Formula; Symmetry; Method; Result
LaPt₄Al; Cmmm, orthorhombic; r²SCAN; "size of the Al NMR quadrupolar coupling C_Q 9.47 MHz; highest-frequency Al NQR line 2.65 MHz"
Mo₂N (dimolybdenum nitride); R3̄m, rhombohedral; r²SCAN; "size of the N NMR quadrupolar coupling C_Q 0.231 MHz; highest-frequency N NQR line 0.173 MHz"
Ce₃As₂N₂; C2/m, monoclinic; r²SCAN; "size of the N NMR quadrupolar coupling C_Q 0.146 MHz; highest-frequency N NQR line 0.113 MHz"
Nb₃VSe₈; R3̄m, rhombohedral; r2SCAN+rVV10; "size of the V NMR quadrupolar coupling C_Q 4.57 MHz; highest-frequency V NQR line 0.978 MHz"
Ni₂CuZn; P4/mmm, tetragonal; r²SCAN; "size of the Cu NMR quadrupolar coupling C_Q 3.77 MHz; highest-frequency Cu NQR line 1.88 MHz; zz component of the Zn electric-field-gradient tensor in its principal axis system 0.63 ×10²¹ V/m²; η_Q(Zn) 0.00; size of the Zn NMR quadrupolar coupling C_Q 1.85 MHz; highest-frequency Zn NQR line 0.556 MHz"
RhPoCl; C2/m, monoclinic; r2SCAN+rVV10; "size of the Cl NMR quadrupolar coupling C_Q 6.60 MHz; highest-frequency Cl NQR line 3.59 MHz"
Ge4Te2SeS; Fmm2; r2SCAN+rVV10; "size of the S NMR quadrupolar coupling C_Q 8.14 MHz; highest-frequency S NQR line 4.13 MHz"
Rb₃Li₃Sb₂; R3̄m, rhombohedral; r2SCAN+rVV10; "size of the Sb NMR quadrupolar coupling C_Q 17.1 MHz; highest-frequency Sb NQR line 5.14 MHz"
LiHgI; Cmcm, orthorhombic; r2SCAN+rVV10; "size of the I NMR quadrupolar coupling C_Q 126 MHz; highest-frequency I NQR line 34.2 MHz"
La₂Pd₆Sn; P3̄m1, trigonal; r²SCAN; "size of the Pd NMR quadrupolar coupling C_Q 158 MHz; highest-frequency Pd NQR line 43.3 MHz; zz component of the Sn electric-field-gradient tensor in its principal axis system -10.0 ×10²¹ V/m²; η_Q(Sn) 0.00"
Sc₂Ni₆B; R3̄m, rhombohedral; r²SCAN; "size of the Ni NMR quadrupolar coupling C_Q 6.40 MHz; highest-frequency Ni NQR line 3.39 MHz; zz component of the B electric-field-gradient tensor in its principal axis system -0.26 ×10²¹ V/m²; η_Q(B) 0.00; size of the B NMR quadrupolar coupling C_Q 0.252 MHz; highest-frequency B NQR line 0.126 MHz"
LiSr6Ru2O12; C2/m; r²SCAN; "size of the Ru NMR quadrupolar coupling C_Q 10.6 MHz; highest-frequency Ru NQR line 3.17 MHz"